## Pt6Ge2Si (P-6)
DFT-PBEsol results
unit cell volume: 134.3 Å³
number of atoms in the cell: 9

## Ga5AlPBi5 (P3m1)
r²SCAN+SOC results
unit cell volume (Z = 1): 362.0 Å³

## scandium aluminum nitride ScAlN$_{2}$ (P4/nmm, tetragonal)
PET-OMAD-S (machine-learned potential) results
cell volume: 78.88 Å³
number of formula units Z: 2
volume per atom: 9.859 Å³

## intermetallic YIr$_{3}$Sn$_{2}$ (Pmmn, orthorhombic)
DFT (r2SCAN) results
unit cell volume (Z = 2): 240.8 Å³

## terbium hafnium oxide Tb$_{2}$Hf$_{2}$O$_{7}$ (Ama2, orthorhombic)
hybrid DFT (HSE06) results
volume of the conventional unit cell (44 atoms): 570.2 Å³

## intermetallic W$_{2}$Ag (Fmmm, orthorhombic)
WC results
unit cell volume (Z = 4): 194.3 Å³

## Zn$_{4}$Se$_{2}$STe (Pm, monoclinic)
DFT (r2SCAN) results
volume of the unit cell: 186.6 Å³
number of formula units Z: 1

## indium telluride In$_{2}$Te$_{5}$ (C2/m, monoclinic)
r²SCAN+D3(BJ) results
volume of the conventional unit cell (Z = 2): 487.3 Å³

## intermetallic YTi$_{2}$Rh$_{3}$ (P4/mmm, tetragonal)
MS-B86bl results
unit-cell volume: 99.33 Å³
number of formula units Z: 1
volume per atom: 16.56 Å³

## Ca$_{5}$(BO$_{3}$)$_{3}$F (Cm, monoclinic)
revTPSS results
volume of the conventional unit cell: 457.2 Å³
number of formula units Z: 2

## dhcp Al
EAM (force field) results
cell volume V (4 atoms): 67.42 Å³

## paraelectric LiNbO$_{3}$
DFT-PBE results
volume of the unit cell (hexagonal axes): 332.4 Å³
number of atoms in the cell: 30

## MgSc2Ru (P4/mmm)
hybrid DFT (HSE06) results
volume of the conventional unit cell: 81.33 Å³
number of formula units Z: 1

## cesium sodium lead oxide Cs$_{3}$NaPb$_{8}$O$_{18}$ (P6$_{3}$/mmc, hexagonal)
r²SCAN+rVV10 results
volume of the unit cell: 1238 Å³
number of formula units Z: 2
volume per atom: 20.63 Å³

## CaLaIn2 (P4/mmm)
DFT (r2SCAN) results
volume of the unit cell: 120.2 Å³
number of atoms in the cell: 4

## scandium niobium fluoride ScNbF$_{7}$ (Imm2, orthorhombic)
r²SCAN+rVV10 results
unit cell volume (Z = 4): 487.4 Å³
volume per atom: 13.54 Å³

## Cu2Sb-type MnAlGe (P4/nmm, tetragonal)
DFT (r2SCAN) results
conventional cell volume (6 atoms): 89.04 Å³

## TaN (P-62m)
DFT-PBE results
cell volume V (6 atoms): 69.05 Å³
volume per atom: 11.51 Å³

## rock-salt YAs (Fm$\bar{3}$m, cubic)
optB86b-vdW results
volume of the unit cell: 194.2 Å³
number of atoms in the cell: 8

## InBNAs (P$\bar{6}$m2, hexagonal)
vdW-DF-cx results
cell volume V: 72.14 Å³
number of atoms in the cell: 4
volume per atom: 18.03 Å³

## C54 NbSi$_{2}$ (Fddd, orthorhombic)
DFT-PBEsol results
volume of the unit cell (Z = 8): 346.3 Å³

## europium titanium oxide EuTiO$_{3}$ (Pm$\bar{3}$m, cubic)
hybrid DFT (HSE06) results
cell volume V (Z = 1): 59.10 Å³

## HfTi2N (Cmmm)
DFT-PBEsol results
cell volume V (Z = 2): 115.7 Å³

## orthorhombic perovskite NaVF$_{3}$
DFT (r2SCAN) results
unit cell volume (20 atoms): 241.8 Å³

## Ga$_{3}$AlP$_{2}$As$_{2}$ (R3m, rhombohedral)
PET-MAD-S 1.6 (machine-learned potential) results
conventional cell volume (hexagonal axes): 517.0 Å³
number of formula units Z: 3

## magnesium zinc oxide MgZnO$_{2}$ (P3m1, trigonal)
LAK results
volume of the unit cell: 48.35 Å³
number of formula units Z: 1

## intermetallic TiRu (P4/nmm, tetragonal)
r²SCAN+rVV10 results
volume of the conventional unit cell (4 atoms): 59.28 Å³
volume per atom: 14.82 Å³

## titanium chromium nitride Ti$_{3}$Cr$_{2}$N$_{5}$ (C2/m, monoclinic)
DFT-PBE results
cell volume V: 187.2 Å³
number of atoms in the cell: 20

## rock-salt LaSe (Fm-3m)
DFT (r2SCAN) results
unit cell volume: 228.1 Å³
number of atoms in the cell: 8

## calcium lanthanum carbide CaLa$_{2}$C (P$\bar{3}$m1, trigonal)
DFT (r2SCAN) results
cell volume V (4 atoms): 127.3 Å³

## NiFeCrS4 (Imma)
DFT (r2SCAN) results
cell volume (Z = 4): 476.0 Å³

## In$_{6}$AsP$_{3}$Sb$_{2}$ (P1, triclinic)
DFT (r2SCAN) results
unit cell volume: 349.0 Å³
number of formula units Z: 1